DFT results

Q: What does HSE06 hybrid DFT give for Bi on Ta's site in amorphous Ta2O5 (mean over sites) (remark: this method missed its lab check; a learned potential made the glass)?
A: The vertical level below conduction band (charge -1 to 0) is 4.52 eV, the vertical level above valence band (charge -1 to -2) is 3.07 eV, the vertical level below conduction band (charge -1 to -2) is 1.83 eV, the vertical level above valence band (charge -2 to -1) is 0.39 eV and the vertical level below conduction band (charge -2 to -1) is 4.50 eV.